Calculated properties

According to r²SCAN+rVV10, CsAlBr4 (cesium aluminum bromide) [Pnma] has a conduction-band effective mass of 0.39 mₑ.